Simulation summary

When wurtzite gallium(III) antimonide (space group P6₃mc) is calculated with r²SCAN+rVV10, the energy of the nonpolar reference structure relative to the polar phase is 317 meV/atom.

We ran r2SCAN on BaSn₂O₃ (space group C2) and found that its B/G ratio is 2.60, its longitudinal sound velocity vL is 3.34 km/s, its transverse elastic wave velocity vt is 1.68 km/s, its average elastic wave velocity vm is 1.89 km/s, its ΘD is 203 K and its glass limit of κ_lat is 0.49 W m⁻¹ K⁻¹.

We ran HSE06 + spin-orbit coupling on Al0.75Ga0.25As0.625Sb0.375/In0.25Ga0.75As on InP(001) and found that its conduction band offset of In₀.₂₅Ga₀.₇₅As with respect to Al₀.₇₅Ga₀.₂₅As₀.₆₂₅Sb₀.₃₇₅ is -0.854 eV, its valence band offset of Al₀.₇₅Ga₀.₂₅As₀.₆₂₅Sb₀.₃₇₅ with respect to In₀.₂₅Ga₀.₇₅As is -0.066 eV, its theoretical Eg(Al₀.₇₅Ga₀.₂₅As₀.₆₂₅Sb₀.₃₇₅) is 1.528 eV and its theoretical Eg(In₀.₂₅Ga₀.₇₅As) is 0.609 eV.

We ran r2SCAN on SrLaScO4 (space group Cmc21) and found that its distance to the convex hull is 33 meV/atom, its atomisation energy per atom is 6.57 eV/atom and its crystallographic density Dx is 5.40 g/cm3.

When Ba₂Cu₂BiAs (space group P-6m2) (external pressure of 1 GPa) is calculated with r2SCAN, the cell length a is 9.011 Å, the unit cell dimension c is 9.363 Å, the crystallographic density Dx is 6.917 g/cm3, the average nearest-neighbor distance ⟨dNN⟩ is 2.824 Å, the distance from copper to the closest atom in its first coordination shell is 2.421 Å and the longest Cu bond length in the first coordination shell is 2.752 Å.

When CdSnBi₂ (space group Fm-3m) is calculated with r²SCAN+rVV10, the cadmium 4d occupation number per atom is 10, the occupied Cd 4d band center relative to the Fermi level is -9.18 eV, the tin 5s occupation number per atom is 1.8, the occupied Sn 5s band center relative to the Fermi level is -6.44 eV, the tin 5p occupation number per atom is 2.3 and the bismuth 6s occupation number per atom is 1.9.

We ran r2SCAN on La3CuAu2 (space group Cmmm) and found that its interband contribution to ε2 at 0.5 eV is 39, its interband contribution to ε2 at 0.75 eV is 28, its interband contribution to ε2 at 1 eV is 22, its interband contribution to ε2 at 1.25 eV is 17, its interband contribution to ε2 at 1.5 eV is 13 and its interband contribution to ε2 at 2 eV is 17.

We ran r²SCAN+rVV10 on Ag2MgGeSe4 (space group I-4) and found that its mean atoms-in-molecules (AIM) charge on Ag is 0.34 e, its mean atoms-in-molecules (AIM) charge on Mg is 1.64 e, its mean atoms-in-molecules (AIM) charge on Ge is 1.06 e and its mean atoms-in-molecules (AIM) charge on Se is -0.84 e.

We ran r²SCAN+U on AlTi₂O₅ (space group Cmcm) and found that its min. optical phonon freq. (Γ point) is -667 cm⁻¹.

We ran LDA on ordered Si₀.₅Sn₀.₅ (space group P-6m2) ((0001) plane strained biaxially by +1.6%) and found that its E_strain is 5.782 meV/atom and its average in-plane stress (tensile positive) is 2.203 GPa.

We ran r2SCAN on BaAu₄Sn₄ (space group C2/m) and found that its ρλ product along the least favorable axis is 30.1 ×10⁻¹⁶ Ω m².

We ran r²SCAN+rVV10 on YbBiCl₆ (space group C2) and found that its maximum spin moment within an atomic sphere is 0.86 μB.

We ran r2SCAN on CrNb4S8 (space group P63/mmc) and found that its rms vibrational amplitude of chromium in the c direction at 298 K is 0.062 Å, its root mean square atomic displacement (Cr, ⊥ c, 298 K) is 0.071 Å, its rms vibrational amplitude of niobium in the c direction at 298 K is 0.065 Å, its root mean square atomic displacement (Nb, ⊥ c, 298 K) is 0.059 Å, its rms vibrational amplitude of sulfur in the c direction at 298 K is 0.071 Å and its root mean square atomic displacement (S, ⊥ c, 298 K) is 0.070 Å.

When HfTiMn₄ (space group F-43m) (double counting: fixed, bands: pbesol, kelvin: 600) is calculated with PBEsol+DMFT at 600 K with a fixed double counting, paramagnetic, the PM-state E_gap (DMFT) is 0.0 eV, the m*/m_band (DMFT) is 1.63, the Sommerfeld coefficient γ per formula unit from DMFT is 43.3 mJ/(mol K²), the largest long-time local moment (z component, paramagnetic DMFT) is 0.64 μB and the highest DMFT-calculated instantaneous local moment along the quantization axis is 2.09 μB.

We ran HSE06 on Mg₄PtCu₃ (space group P4/mmm) and found that its frequency of the lowest Γ-point optical mode (negative values denote imaginary frequencies) is 51.38 cm⁻¹.

We ran r²SCAN with HSE06 band edges on zirconium substituting for erbium (Zr_{Er}) in NaErO₂ (space group C2/c) (Wyckoff site 4e at 0, 0.31, 0.25, growth conditions giving the lowest defect formation energy) (remark: further charges may be stable) and found that its defect formation energy of the +1 charge state for EF at the valence band edge is -3.86 eV, its defect formation energy of the -1 charge state for EF at the valence band edge is 7.08 eV and its defect formation energy of the -2 charge state for EF at the valence band edge is 13.14 eV.

When Ag₃UCl₂F₆ (space group C2/m) is calculated with r²SCAN+U, the distance to the convex hull is 38 meV/atom and the crystallographic density Dx is 5.24 g/cm3.

When TiAuGa (space group F-43m) is calculated with r2SCAN, the incompressibility is 132 GPa.

When Gd (space group Fm-3m) is calculated with r2SCAN, the smallest gadolinium–gadolinium separation d_min is 3.67 Å.

When nitrogen substituting for sulfur (N_{S}) in NdCuS₂ (space group P2₁/c) (Wyckoff site 4e at 0.09, 0.73, 0.5, growth conditions giving the lowest defect formation energy) is calculated with r²SCAN with HSE06 band edges, the defect formation energy of the +1 charge state for EF at the valence band edge is 3.68 eV, the defect formation energy of the 0 charge state for EF at the valence band edge is 3.68 eV and the defect formation energy of the -1 charge state for EF at the valence band edge is 3.71 eV.

When Sc₂NiPt (space group Amm2) is calculated with r2SCAN, the electric field gradient Vzz at Ni is -3.36 ×10²¹ V/m², the Ni-site field-gradient asymmetry parameter is 0.06, the Ni quadrupolar coupling magnitude is 13.1 MHz and the frequency of the uppermost Ni NQR line is 6.58 MHz.

We ran PBEsol on LaZrAs₂ (space group R-3m) and found that its heat of formation is -1.4 eV/atom.

We ran HSE06 on interstitial Cl in amorphous Sc2O3 (remark: this method missed its lab check; a learned potential made the glass; only 2 of 6 sites gave a value) and found that its standard deviation of the vertical -1 → 0 trap level above the valence band edge, taken over sites is 0.16 eV.

We ran r2SCAN on La₂Pt₂Si (space group Immm) and found that its L* (CIELAB colour) is 76, its redness (a*) is 3, its color parameter b* is 7 and its C*ab is 7.

We ran r2SCAN on Ca₂Pt₆GeAs (space group Pmmn) and found that its Ge quadrupolar coupling magnitude is 35.9 MHz, its frequency of the uppermost Ge NQR line is 5.98 MHz, its electric field gradient Vzz at As is -2.72 ×10²¹ V/m², its As-site field-gradient asymmetry parameter is 0.19, its As quadrupolar coupling magnitude is 20.4 MHz and its frequency of the uppermost As NQR line is 10.3 MHz.

We ran r²SCAN with HSE06 band edges on a nitrogen-on-carbon antisite (N_{C}) in Al₅C₃N (space group P6₃/mmc) (4f position, fractional coordinates 1/3, 2/3, 0.14) (remark: further charges may be stable) and found that its (+1/0) level relative to the valence band maximum is 2.30 eV and its (+1/0) level's depth below the conduction band minimum is 0.02 eV.

We ran r²SCAN+rVV10 on needle-like SrHfSe3 (space group Pnma) and found that its Hf quadrupolar coupling magnitude is 787 MHz and its frequency of the uppermost Hf NQR line is 165 MHz.

We ran r2SCAN on Ag2CrSi (space group P4/nmm) (remark: the magnetic order is undecided) and found that its largest local moment is 3.27 μB, its spontaneous magnetization is 0.08 T and its absolute spin polarisation at the Fermi level is 22 %.

We ran r2SCAN on the a-P₂O₅/SiGe interface (remark: a learned potential made the glass; this method failed its lab check) and found that its gate dielectric density is 1.923 g/cm3 and its optical permittivity of the dielectric is 1.993.

We ran r²SCAN+rVV10 on P4/mmm TiAl (110) deposited on Pnma La₂TiO₅ (010) (remark: this method failed a lab check: work of separation) and found that its ideal work of separation is 1.07 J/m².

We ran r²SCAN+rVV10 on Rb2LiCaBr5 (space group Cmc21) and found that its minimum Li–Br interatomic distance is 2.43 Å, its minimum Ca–Br interatomic distance is 2.82 Å and its minimum Rb–Br interatomic distance is 3.31 Å.

When GdO2 (space group C2/m) is calculated with r2SCAN, the modulus of rigidity (G) is 58.3 GPa, the elastic modulus (E) is 155 GPa, the lateral contraction ratio ν is 0.33, the crystallographic density Dx is 7.79 g/cm3, the bulk modulus is 149 GPa and the universal anisotropy index (5G_V/GR + KV/KR − 6) is 1.2.